cubic Ag2 Al1 Li1 (space group #221)
functional: PET-MAD-S 1.6 (machine-learned potential)
unit cell volume: 250.1 Å³
number of formula units Z: 4

Ba2AsSe3Br (space group Pnma)
functional: r²SCAN+rVV10
cell volume (28 atoms): 870.2 Å³